At the HSE06 level, PdFeScZr [I4/mmm] (remark: another spin order may be lower) shows a total magnetic moment per formula unit of 1.77 μB. According to r2SCAN, MnZn₄Te₄Se [I-4] (remark: the magnetic order is undecided) has a total spin moment of 5.0 μB per formula unit. At the HISS level, VHfS₂Se₂ [Pm] (remark: another spin order may be lower) shows a magnetic moment of 1.18 μB/formula unit. At the r²SCAN+rVV10 level, AgHgCd2InTeS4 [P1] shows a magnetic moment of 0.00 μB per formula unit. According to r2SCAN, Pt₂NiMnO₆ [Pbam] has a total spin moment of 0.00 μB/formula unit. At the r2SCAN level, Pb₃Au [I-42m] shows a magnetic moment of 0.00 μB/formula unit. According to PBEsol, Pt₃MnSb₈ [R-3] (remark: not the ground state) has a magnetic moment per formula unit of 2.75 μB. According to r²SCAN+rVV10, SnLa₂Cl₂ [P-3m1] has a total spin moment of 0.00 μB per formula unit.